Calculations on GaInN2 (Cm) with PBE yield a cell volume V of 335.0 Å³ and a number of formula units Z of 6.
With LDA, we obtain for bismuth disulfide (BiS2) (C2/m) (remark: doubtful: it relaxed to a cell whose proportions differ from the given one's by over 8%) a unit cell volume (12 atoms) of 299.6 Å³.
Calculations on Sr3ScCrO6 (R-3c) with r2SCAN yield a unit cell volume (hexagonal axes) of 887.7 Å³ and a number of formula units Z of 6.
Calculations on GaInPAs (P3m1) with GFN1-xTB (tight binding) yield a unit cell volume (12 atoms) of 293.5 Å³ and a volume per atom of 24.46 Å³.
Calculations on AlV (Cm) with r2SCAN yield a unit cell volume of 169.6 Å³ and a number of formula units Z of 6.
Calculations on VZr2C2N (P-3m1) with PBEsol yield a conventional cell volume (Z = 1) of 66.39 Å³.
Calculations on Bi2AuRb2Cs3 (R-3m) with r2SCAN+rVV10 yield a conventional cell volume (hexagonal axes, 24 atoms) of 1049 Å³ and a volume per atom of 43.69 Å³.
With HSE06, we obtain for Ti2VCu (P42/mmc) a volume of the unit cell of 114.9 Å³ and a number of formula units Z of 2.
Calculations on Ni2Fe (Immm) with r2SCAN yield a unit cell volume of 65.52 Å³ and a number of formula units Z of 2.
Calculations on NbCo2Si2 (Fmmm) with r2SCAN yield a unit cell volume of 251.4 Å³, a number of formula units Z of 4 and a volume per atom of 12.57 Å³.
Calculations on ScZrY2P2 (Immm) with OFR2 yield a unit cell volume (12 atoms) of 245.3 Å³.
Calculations on CdAl5 (Pmma) with PBEsol yield a cell volume V of 210.4 Å³ and a number of formula units Z of 2.
With r2SCAN+SOC, we obtain for Al4Pt2Rh (C2/m) a cell volume V of 210.6 Å³ and a number of formula units Z of 2.
With PBEsol, we obtain for LiSnH (P21/m) a unit cell volume (Z = 2) of 96.90 Å³.
With r2SCAN+rVV10, we obtain for Th2Cs2S5 (Cmce) a volume of the unit cell of 1044 Å³ and a number of atoms in the cell of 36.
Calculations on cadmium monoxide (CdO) (P63mc) with r2SCAN yield a unit-cell volume (Z = 6) of 195.7 Å³ and a volume per atom of 16.31 Å³.
Calculations on Hf2BaCaO6 (Amm2) with PBEsol yield a cell volume V of 274.7 Å³ and a number of atoms in the cell of 20.
Calculations on LaCoNiGa5 (C2/m) with r2SCAN yield a unit-cell volume (Z = 4) of 537.9 Å³.
Calculations on HfNi2Zn3 (P6/mmm) with r2SCAN yield a conventional cell volume of 82.86 Å³ and a number of formula units Z of 1.
Calculations on Au4Cu (R-3m) with EAM (force field) yield a unit-cell volume (hexagonal axes, Z = 3) of 235.0 Å³.
Calculations on Zr4GeSi (I422) with r2SCAN yield a unit cell volume of 236.6 Å³ and a number of formula units Z of 2.
Calculations on Zn12Nb (I4/mmm) with r2SCAN yield a volume of the unit cell of 369.5 Å³, a number of atoms in the cell of 26 and a volume per atom of 14.21 Å³.
With SevenNet-0+D3(BJ) (machine-learned potential), we obtain for BiScO3 (Pmm2) a conventional cell volume of 72.65 Å³, a number of atoms in the cell of 5 and a volume per atom of 14.53 Å³.
Calculations on LiBiHf2O6 (Fm-3m) with r2SCAN yield a unit cell volume (40 atoms) of 537.3 Å³.